When Sm2Ru (space group No. 62) is calculated with DFT-r2SCAN, the cell volume (12 atoms) is 300.0 Å³. We ran DFT-r2SCAN on BaCoAl4Si2 (space group No. 123) and found that its unit cell volume is 146.5 Å³ and its number of atoms in the cell is 8. We ran r2SCAN+rVV10 on KTaSe3 (space group No. 186) and found that its unit-cell volume (Z = 2) is 276.1 Å³. When LuPaO4 (space group No. 123) is calculated with DFT-HSE06, the unit cell volume is 74.76 Å³, the number of formula units Z is 1 and the volume per atom is 12.46 Å³. When eta-Hf3N2 is calculated with DFT-PBE, the cell volume (hexagonal axes, 15 atoms) is 209.3 Å³. We ran rVV10 on GaSBr (space group No. 59) and found that its volume of the unit cell is 141.8 Å³ and its number of atoms in the cell is 6. We ran DFT-r2SCAN on Ti4Nb2InB10S2 (space group No. 187) and found that its unit-cell volume (Z = 1) is 208.0 Å³. We ran DFT-r2SCAN on Mg3RuO5 (space group No. 47) and found that its conventional cell volume is 108.3 Å³, its number of atoms in the cell is 9 and its volume per atom is 12.03 Å³. We ran DFT-HSE06 on YTa7O19 (space group P-6c2) and found that its volume of the conventional unit cell is 662.0 Å³ and its number of formula units Z is 2. We ran DFT-r2SCAN on La8CoAu2 (space group No. 12) and found that its unit cell volume (22 atoms) is 667.0 Å³. When calcium metagermanate (CaGeO3) (space group No. 148) is calculated with PBE0, the unit-cell volume (hexagonal axes) is 346.6 Å³, the number of formula units Z is 6 and the volume per atom is 11.55 Å³. We ran r2SCAN+rVV10 on niobium(II) sulfide (NbS) (space group No. 129) and found that its unit-cell volume is 63.00 Å³ and its number of atoms in the cell is 4. We ran PET-OMat-S (machine-learned potential) on AgDyS2 (space group No. 166) and found that its volume of the unit cell (hexagonal axes, 12 atoms) is 258.7 Å³ and its volume per atom is 21.56 Å³. When LiMg2Tl (space group No. 225) is calculated with DFT-PBE, the unit cell volume (Z = 4) is 343.0 Å³. When LiFeI4 (space group I-4) is calculated with DFT-r2SCAN, the cell volume (Z = 2) is 483.0 Å³. We ran DFT-PBEsol on MoWFe4Pt6 (space group I4/mmm) and found that its volume of the conventional unit cell is 334.9 Å³ and its number of formula units Z is 2.